formula, symmetry, functional, remark, highest phonon frequency ω_max [1/cm]
ThAl4C4, #87, r2SCAN meta-GGA, "has imaginary modes; may be too low, without LO-TO splitting", 821